Computed values

Cr3MgTe6 (space group P-31m, No. 162) | r2SCAN meta-GGA | self-consistent anisotropy field in r2SCAN 18.0 T | self-consistent magnetic hardness κ in r2SCAN 4.91 | self-consistent bound on the energy product in r2SCAN 28 kJ/m³ | magnetisation μ0M in r2SCAN 0.37 T